Compound; Space group; Case; Theory; Theoretical widest gap in the density of states around E_F [eV]; Theoretical ε(lowest unoccupied) − ε(highest occupied) [eV]
CuSe2Br; P21/c; Te substituting for Se (site 1 of 2), 1 in 16; HSE06+D3(BJ); 1.913; 1.913
Ba4Ta2O9; P63/m; Zr substituting for Ta, 1 in 4; optB86b-vdW; 3.530; 0.475